Computed values

tetragonal Fe₅Co₄Pd (#123)
functional: r2SCAN meta-GGA
remark: another spin order may be lower
net magnetic moment: 22.91 μB/formula unit

rhombohedral MgAl₂TiO₆ (#146)
functional: r2SCAN+U
magnetic moment: 0.00 μB per formula unit

rhombohedral Ca₃Ag₂Cl₈ (#166)
functional: r2SCAN meta-GGA
total magnetic moment: 0.00 μB per formula unit

trigonal FeRh₈ (#164)
functional: DFT (PBE)
magnetic moment per formula unit: 0.00 μB

cubic KNaO (#215)
functional: r2SCAN meta-GGA
net magnetisation per formula unit: 0.00 μ_B

monoclinic CoCu₃In₂ (#8)
functional: r2SCAN meta-GGA
remark: another spin order may be lower
magnetic moment: 1.46 μB per formula unit

tetragonal BaPd₂Sb₂ (#139)
functional: r2SCAN meta-GGA
net magnetic moment: 0.00 μB/formula unit

MnVBr6 (R-3)
functional: r2SCAN+U+rVV10
total spin moment: 6.0 μB/formula unit

triclinic OsSb₁₆Si₁₆Te₄₇ (#1)
functional: r2SCAN+rVV10
magnetic moment per formula unit: 0.00 μB

tetragonal MnBi₂F₁₂ (#122)
functional: r2SCAN meta-GGA
remark: another spin order may be lower
total spin moment: 5.00 μB/formula unit

monoclinic LuPaRh₂ (#14)
functional: DFT (PBEsol)
magnetic moment per formula unit: 0.00 μB

tetragonal MnCdAl₂ (#139)
functional: PBEsol+SOC
remark: not the ground state
net moment: 1.19 μB/formula unit

triclinic Rh₄Pt₆NiRu (#2)
functional: HSE06 hybrid DFT
remark: another spin order may be lower
total magnetic moment: 10.09 μB/formula unit

AgSbTe2 (P4/mmm)
functional: r2SCAN+rVV10
total spin moment: 0.00 μB/formula unit

trigonal Ge₇Si₅ (#157)
functional: r2SCAN+rVV10
magnetic moment: 0.00 μB per formula unit

CrMo3FeCoB4 (Pm)
functional: DFT (PBE)
remark: another spin order may be lower
total spin moment per formula unit: 2.16 μB

half-Heusler MgAgAs
functional: DFT (PBE)
magnetic moment: 0.00 μB per formula unit

TlCuBe2Te4 (I-4)
functional: r2SCAN meta-GGA
net moment: 0.00 μB/formula unit

orthorhombic GdRu₂SiC (#63)
functional: r2SCAN meta-GGA
net magnetic moment: 0.00 μB per formula unit

MnGe4Te5 (Cm)
functional: r2SCAN meta-GGA
total spin moment: 0.00 μB/formula unit

Cs2KYH4F2 (I4/mmm)
functional: r2SCAN meta-GGA
magnetic moment: 0.00 μB/formula unit

hexagonal YCuO₃ (#194)
functional: r2SCAN meta-GGA
total spin moment: 0.00 μB/formula unit

TaRuSi (Pnma)
functional: optB86b-vdW
magnetic moment: 0.00 μB per formula unit

rhombohedral Li₁₂Mg₆Al (#148)
functional: r2SCAN+rVV10
net magnetic moment: 0.00 μB per formula unit